Simulation summary

According to r2SCAN+U, CaNiTi(PO4)3 (space group R3c) has a volume of the unit cell (hexagonal axes) of 1363 Å³, a number of formula units Z of 6 and a volume per atom of 12.62 Å³.
According to DFT (LDA), ScCu2YO4 (space group P-3m1) has a volume of the unit cell (8 atoms) of 107.8 Å³.
According to PET-OMat-S (machine-learned potential), BaCeGe2 (space group Cmcm) has a unit-cell volume of 473.2 Å³ and a number of atoms in the cell of 16.
According to DFT (PBE), W2MoSi6 (space group Fmmm) has a unit cell volume of 491.2 Å³ and a number of atoms in the cell of 36.
At the DFT (r2SCAN) level, K3LiMo3Se5 (space group P-1) shows a unit cell volume (24 atoms) of 599.3 Å³.
At the r2SCAN+U level, gamma-Ti3O5 shows a volume of the unit cell of 348.8 Å³ and a number of formula units Z of 4.
According to DFT (PBE), L12 Fe3Pt (space group Pm-3m) has a volume of the conventional unit cell (Z = 1) of 52.65 Å³.
According to HSEsol, Pd5SnP (space group P4/mmm) has a volume of the unit cell of 105.4 Å³ and a number of atoms in the cell of 7.
At the HSEsol level, α-Bi2O3 (space group P21/c) shows a volume of the unit cell of 323.6 Å³, a number of atoms in the cell of 20 and a volume per atom of 16.18 Å³.
At the PET-OMat-S (machine-learned potential) level, Pt2Al (space group Pnma) shows a unit cell volume (12 atoms) of 179.1 Å³.
At the DFT (r2SCAN) level, 2H-LiTaS2 (space group P63/mmc) shows a unit cell volume (Z = 2) of 125.4 Å³.
At the PET-MAD-S 1.6 (machine-learned potential) level, WPd2In (space group P4/mmm) shows a unit cell volume (4 atoms) of 64.53 Å³.